Calculated properties

| crystal | symmetry | system | theory | remark | surface energy [J/m^2] |
|---|---|---|---|---|---|
| Ni2GeSi | P21 | (100) facet, 4.6 Å film | LDA | doubtful: it includes the strain energy of another functional's geometry | 1.15 |
| FeSi-type RuSi | P213 | (001) facet, 7.1 Å film | MACE-MPA-0 (machine-learned potential) | - | 2.06 |
| SnSiO4 | Pmn21 | (100) facet, 7.5 Å film | MACE-MPA-0 (machine-learned potential) | - | 1.35 |
| B2 PdCu | Pm-3m | (110) facet, 10.5 Å film | PET-MAD-S 1.6 (machine-learned potential) | - | 1.65 |
| In3Ga2P4As | R3m | (11-20) facet, 4.1 Å film | PET-OMAD-S (machine-learned potential) | - | 0.56 |
| HfSiC2 | P63mc | (11-20) facet, 8.3 Å film | PBEsol | doubtful: it includes the strain energy of another functional's geometry | 1.42 |
| YIrC2 | Amm2 | (010) facet, 11.6 Å film | PBE | - | 1.97 |
| WMoN2 | P3m1 | (11-20) facet, 7.3 Å film | PBEsol | - | 1.59 |
| ScMgIn | P3m1 | (0001) surface | r²SCAN | - | 0.93 |
| WGeSi | I4mm | (110) surface, 7.0 Å film | PBE | - | 1.91 |
| CsCl-type LaTe | - | (221) facet | PBE | - | 0.64 |
| Ga3PAsSb | Imm2 | (100) facet, 8.2 Å film | MACE-MPA-0 (machine-learned potential) | - | 0.50 |